CsSrAs [P-62m, No. 189] | r2SCAN+rVV10 | total spin moment: 0.00 μB per formula unit
Ca2CoNi3P4 [P-4m2, No. 115] | BEEF-vdW (remark: another spin order may be lower) | magnetic moment: 1.28 μB/formula unit
HfMnRhNi [F-43m] | OFR2 (remark: another spin order may be lower) | magnetic moment: 4.47 μB per formula unit
K2AgPBr6 [Fm-3m] | r2SCAN+rVV10 | net moment: 0.00 μB per formula unit
CaY2HfTe6 [P-31m] | r2SCAN+rVV10 | total magnetic moment: 0.00 μB per formula unit
Sr12Ca4BiAs3Te10 [Pm, No. 6] | r2SCAN+rVV10 | magnetic moment: 0.00 μB per formula unit
SrAlO2F [Pnma, No. 62] | DFT-r2SCAN | total spin moment: 0.00 μB per formula unit
Pd3InAs3 [Pc] | r2SCAN+rVV10 | magnetic moment: 0.00 μB/formula unit
RbBa2Ni2F9 [R3m, No. 160] | r2SCAN+U | total magnetic moment: 0.00 μB per formula unit
MnCo2Pt [P4/mmm, No. 123] | DFT-r2SCAN | net moment per formula unit: 8.08 μB
Chevrel-phase MgMo3Se4 [P-1] | r2SCAN+rVV10 | net magnetic moment: 0.00 μB/formula unit
Ca3Ru2O7 [Cmc21] | DFT-r2SCAN | magnetic moment per formula unit: 4.00 μB
YIr2Al [R-3m, No. 166] | DFT-r2SCAN | net moment per formula unit: 0.00 μB
CrCo3Ni [P-1, No. 2] | DFT-r2SCAN | magnetic moment per formula unit: 2.53 μB
LiLaO2 [R-3m, No. 166] | r2SCAN+U | total spin moment: 0.00 μB/formula unit
Bi2GaSnTe6 [C2/m] | r2SCAN+rVV10 | net moment: 0.00 μB/formula unit